With PBEsol, we obtain for the V-Cr compound VCr (Pm-3m) a volume of the conventional unit cell (2 atoms) of 23.82 Å³. Calculations on hafnium indium gallium nitride (Hf6InGaN) (F-43m) with PBEsol yield a volume of the conventional unit cell (36 atoms) of 663.0 Å³. Calculations on gamma-TiAl (P4/mmm) with MEAM (force field) yield a volume of the conventional unit cell (Z = 1) of 33.10 Å³ and a volume per atom of 16.55 Å³. With PET-OMAD-S (machine-learned potential), we obtain for cadmium zinc selenide (CdZn2Se3) (P3m1) a volume of the conventional unit cell of 145.3 Å³ and a number of atoms in the cell of 6. Calculations on the Sr-Ca-Pd-Zn compound Sr2CaPd4Zn3 (P-4m2) with r2SCAN yield a volume of the conventional unit cell of 212.5 Å³ and a number of formula units Z of 1. With MS2, we obtain for NbMo2 (P4/mmm) a volume of the conventional unit cell of 97.27 Å³ and a number of atoms in the cell of 6. Calculations on PbSnSSe (R3m) with r2SCAN yield a volume of the conventional unit cell (hexagonal axes) of 321.3 Å³ and a number of atoms in the cell of 12. Calculations on body-centered cubic Au with rSCAN yield a volume of the conventional unit cell of 35.61 Å³ and a number of atoms in the cell of 2.